1. Gd<sub>2</sub>TiO<sub>5</sub> (No. 62): DFT (PBEsol) frequency of the strongest IR mode 314 cm⁻¹, I<sub>IR</sub> of the strongest band 1630 km/mol, combined IR intensity of all vibrational modes 8392 km/mol, ω<sub>LO</sub>,max 860 cm⁻¹
2. Ca<sub>4</sub>AsPO (No. 107): r2SCAN meta-GGA frequency of the strongest IR mode 445 cm⁻¹, I<sub>IR</sub> of the strongest band 1276 km/mol, combined IR intensity of all vibrational modes 4576 km/mol, ω<sub>LO</sub>,max 487 cm⁻¹
3. MgSe (magnesium selenide) (No. 160): r2SCAN+rVV10 and r2SCAN frequency of the strongest IR mode 278 cm⁻¹, I<sub>IR</sub> of the strongest band 332 km/mol, combined IR intensity of all vibrational modes 565 km/mol, ω<sub>LO</sub>,max 346 cm⁻¹
4. Gd<sub>2</sub>Te<sub>4</sub>O<sub>11</sub> (No. 15): r2SCAN and HSE06 frequency of the strongest IR mode 560 cm⁻¹, I<sub>IR</sub> of the strongest band 1965 km/mol, combined IR intensity of all vibrational modes 14830 km/mol, ω<sub>LO</sub>,max 817 cm⁻¹
5. Ag<sub>2</sub>Al<sub>2</sub>Te<sub>3</sub>S (No. 5): r2SCAN+rVV10 and r2SCAN frequency of the strongest IR mode 405 cm⁻¹, I<sub>IR</sub> of the strongest band 711 km/mol, combined IR intensity of all vibrational modes 2215 km/mol, ω<sub>LO</sub>,max 434 cm⁻¹
6. AgTiF<sub>5</sub> (No. 71): r2SCAN meta-GGA frequency of the strongest IR mode 560 cm⁻¹, I<sub>IR</sub> of the strongest band 1085 km/mol, combined IR intensity of all vibrational modes 3489 km/mol, ω<sub>LO</sub>,max 748 cm⁻¹
7. LaCuF6 (R-3): r2SCAN and HSE06 frequency of the strongest IR mode 467 cm⁻¹, I<sub>IR</sub> of the strongest band 960 km/mol, combined IR intensity of all vibrational modes 2579 km/mol, ω<sub>LO</sub>,max 587 cm⁻¹
8. Na2La2Ti3O10 (I4/mmm): r2SCAN meta-GGA frequency of the strongest IR mode 62 cm⁻¹, I<sub>IR</sub> of the strongest band 4276 km/mol, combined IR intensity of all vibrational modes 22543 km/mol, ω<sub>LO</sub>,max 922 cm⁻¹
9. SrCoRuO<sub>6</sub> (No. 149): r2SCAN+U and HSE06 frequency of the strongest IR mode 642 cm⁻¹, I<sub>IR</sub> of the strongest band 3281 km/mol, combined IR intensity of all vibrational modes 6296 km/mol, ω<sub>LO</sub>,max 709 cm⁻¹
10. C4H7LiO2 (P21/c): r2SCAN+rVV10 and r2SCAN frequency of the strongest IR mode 1592 cm⁻¹, I<sub>IR</sub> of the strongest band 596 km/mol, combined IR intensity of all vibrational modes 2604 km/mol, ω<sub>LO</sub>,max 3095 cm⁻¹
11. ReGaSi (No. 129): r2SCAN meta-GGA frequency of the strongest IR mode 280 cm⁻¹, I<sub>IR</sub> of the strongest band 1644 km/mol, combined IR intensity of all vibrational modes 3015 km/mol, ω<sub>LO</sub>,max 482 cm⁻¹
12. Tl<sub>2</sub>B<sub>12</sub>H<sub>12</sub> (thallium dodecahydro-closo-dodecaborate) (No. 202): r2SCAN meta-GGA frequency of the strongest IR mode 2535 cm⁻¹, I<sub>IR</sub> of the strongest band 4530 km/mol, combined IR intensity of all vibrational modes 5850 km/mol, ω<sub>LO</sub>,max 2551 cm⁻¹
13. monoclinic indium monoselenide (No. 12): r2SCAN+rVV10 and r2SCAN frequency of the strongest IR mode 151 cm⁻¹, I<sub>IR</sub> of the strongest band 179 km/mol, combined IR intensity of all vibrational modes 444 km/mol, ω<sub>LO</sub>,max 203 cm⁻¹
14. Ga3AlSe4 (P63mc): r2SCAN+rVV10 and r2SCAN frequency of the strongest IR mode 303 cm⁻¹, I<sub>IR</sub> of the strongest band 458 km/mol, combined IR intensity of all vibrational modes 1328 km/mol, ω<sub>LO</sub>,max 418 cm⁻¹
15. Cs<sub>2</sub>Cu<sub>3</sub>ZrF<sub>12</sub> (No. 166): r2SCAN and HSE06 frequency of the strongest IR mode 494 cm⁻¹, I<sub>IR</sub> of the strongest band 1338 km/mol, combined IR intensity of all vibrational modes 4257 km/mol, ω<sub>LO</sub>,max 603 cm⁻¹
16. Na<sub>3</sub>CaMg<sub>3</sub>AlF<sub>14</sub> (No. 166): r2SCAN meta-GGA frequency of the strongest IR mode 493 cm⁻¹, I<sub>IR</sub> of the strongest band 756 km/mol, combined IR intensity of all vibrational modes 5371 km/mol, ω<sub>LO</sub>,max 669 cm⁻¹
17. Ag2CdSiSe2S2 (Fmm2): r2SCAN meta-GGA frequency of the strongest IR mode 468 cm⁻¹, I<sub>IR</sub> of the strongest band 652 km/mol, combined IR intensity of all vibrational modes 2173 km/mol, ω<sub>LO</sub>,max 498 cm⁻¹
18. Mg(H<sub>2</sub>PO<sub>4</sub>)<sub>2</sub>·2H<sub>2</sub>O (No. 14): r2SCAN+rVV10 and r2SCAN frequency of the strongest IR mode 3048 cm⁻¹, I<sub>IR</sub> of the strongest band 4899 km/mol, combined IR intensity of all vibrational modes 25352 km/mol, ω<sub>LO</sub>,max 3430 cm⁻¹
19. RbVP<sub>2</sub>S<sub>7</sub> (No. 5): r2SCAN+rVV10 and HSE06 frequency of the strongest IR mode 598 cm⁻¹, I<sub>IR</sub> of the strongest band 961 km/mol, combined IR intensity of all vibrational modes 4459 km/mol, ω<sub>LO</sub>,max 632 cm⁻¹
20. ScP<sub>3</sub>O<sub>9</sub> (scandium metaphosphate) (No. 9): r2SCAN meta-GGA frequency of the strongest IR mode 1082 cm⁻¹, I<sub>IR</sub> of the strongest band 1726 km/mol, combined IR intensity of all vibrational modes 12608 km/mol, ω<sub>LO</sub>,max 1336 cm⁻¹
21. Sb2O(SO4)2 (P41212): r2SCAN meta-GGA frequency of the strongest IR mode 1053 cm⁻¹, I<sub>IR</sub> of the strongest band 2052 km/mol, combined IR intensity of all vibrational modes 11713 km/mol, ω<sub>LO</sub>,max 1220 cm⁻¹
22. Ir2S3 (R-3c): r2SCAN meta-GGA frequency of the strongest IR mode 398 cm⁻¹, I<sub>IR</sub> of the strongest band 207 km/mol, combined IR intensity of all vibrational modes 487 km/mol, ω<sub>LO</sub>,max 404 cm⁻¹
23. BaSr<sub>2</sub>Si<sub>3</sub>O<sub>9</sub> (No. 2): r2SCAN meta-GGA frequency of the strongest IR mode 974 cm⁻¹, I<sub>IR</sub> of the strongest band 1066 km/mol, combined IR intensity of all vibrational modes 9171 km/mol, ω<sub>LO</sub>,max 1093 cm⁻¹
24. Ag2CdSiS4 (I-42m): r2SCAN meta-GGA frequency of the strongest IR mode 474 cm⁻¹, I<sub>IR</sub> of the strongest band 1307 km/mol, combined IR intensity of all vibrational modes 2576 km/mol, ω<sub>LO</sub>,max 532 cm⁻¹
25. Ca<sub>2</sub>ZrSe<sub>4</sub> (No. 55): r2SCAN+rVV10 and r2SCAN frequency of the strongest IR mode 188 cm⁻¹, I<sub>IR</sub> of the strongest band 725 km/mol, combined IR intensity of all vibrational modes 3137 km/mol, ω<sub>LO</sub>,max 270 cm⁻¹
26. BaAu<sub>2</sub>GeSe<sub>4</sub> (No. 23): r2SCAN+rVV10 and r2SCAN frequency of the strongest IR mode 259 cm⁻¹, I<sub>IR</sub> of the strongest band 228 km/mol, combined IR intensity of all vibrational modes 876 km/mol, ω<sub>LO</sub>,max 280 cm⁻¹